Calculated properties

| Compound | Space group | Method | Remark | Result |
|---|---|---|---|---|
| Pd$_{3}$Ge | I4/mcm | r2SCAN | - | volume per atom 14.9 Å³ per atom |
| Hf$_{2}$Sb$_{3}$Te | Cm | r2SCAN+rVV10 | - | stiffness coefficient c$_{46}$ 8.5 GPa |
| LiMnPO$_{4}$·H$_{2}$O | Pna2$_{1}$ | r2SCAN+U | - | formation energy per atom -2.07 eV/atom |
| Tl$_{5}$NpS$_{4}$ | C2/m | r2SCAN+rVV10 | - | volume per atom 28.8 Å³ per atom |
| film of rubidium trisulfide (100) on tantalum(V) nitride (001) | - | r2SCAN+rVV10 with HSE06 band edges | - | barrier height for holes going from the film to the substrate 0.716 eV; barrier height for electrons going from the substrate to the film 0.876 eV |
| Pm-3m TmAu(100) on Im-3m Mo(100) | - | r2SCAN+rVV10 | - | work per unit area to separate the interface into two free surfaces 3.45 J/m^2; shortest distance across the interface 2.85 Å; junction contact potential -0.28 eV |
| Sc$_{6}$InN$_{7}$ | Immm | r2SCAN | - | lowest zone-center optical phonon frequency (negative if imaginary) 107.9 cm^-1 |
| hexagonal InGaO$_{3}$ | - | r2SCAN | - | total magnetic moment per atom 0.00 μB/atom |
| V2GaC | R3m | LAK | - | volume per atom 12.1 Å³ per atom |
| Tl$_{2}$PtI$_{4}$Br$_{2}$ | C2/m | r2SCAN+rVV10 | - | number of 6s electrons per thallium atom in filled states 2.0; occupied Tl 6s band centre relative to the VBM -3.99 eV; number of 6p electrons per thallium atom in filled states 0.9; number of 5d electrons per platinum atom in filled states 8.5; occupied Pt 5d band centre relative to the VBM -3.72 eV; number of 5p electrons per iodine atom in filled states 5.1 |
| Y$_{6}$IrO$_{12}$ | R$\bar{3}$ | r2SCAN | without LO-TO splitting | highest phonon wavenumber at q = 0 (without LO–TO splitting) 712 cm^-1 |
| Ca3LaZn4 | P4/mmm | r2SCAN | - | PDOS(E$_{F}$) of calcium 3d orbitals per eV per atom of Ca 0.57; PDOS(E$_{F}$) of lanthanum 5d orbitals per eV per atom of La 1.06; PDOS(E$_{F}$) of lanthanum 4f orbitals per eV per atom of La 0.15; PDOS(E$_{F}$) of zinc 3d orbitals per eV per atom of Zn 0.006 |
| Ga$_{2}$Sn$_{2}$S$_{5}$ | Pna2$_{1}$ | r2SCAN | - | upper limit of the energy barrier to polarisation reversal 140 meV per atom; potential-well depth of the polar phase (upper limit) 52.4 meV per atom; upper limit on the intrinsic ferroelectric switching field E$_{sw}$ 180 MV/cm; total-energy difference E(nonpolar reference) − E(polar) 140 meV per atom |
| Ca$_{2}$Rh$_{3}$PtAs$_{4}$ | P$\bar{4}$m2 | r2SCAN | - | number of 4d electrons per rhodium atom in filled states 8.4; centre of gravity of the occupied Rh 4d states with respect to the Fermi energy -2.93 eV; number of 5d electrons per platinum atom in filled states 8.9; centre of gravity of the occupied Pt 5d states with respect to the Fermi energy -3.88 eV; number of 4s electrons per arsenic atom in filled states 1.7; centre of gravity of the occupied As 4s states with respect to the Fermi energy -12.00 eV |
| film of trigonal silicon nitride (10$\bar{1}$0) on cubic zinc sulfide (110) | - | r2SCAN+rVV10 | - | work per unit area to separate the interface into two free surfaces 1.74 J/m^2; shortest distance across the interface 1.98 Å; interface dipole -0.94 eV |
| Zr$_{3}$SiC | Cmcm | r2SCAN | - | ρ$_{a}$(300 K) 18 μΩ cm; 300 K resistivity in the b direction 52 μΩ cm; c-axis resistivity at room temperature 48 μΩ cm |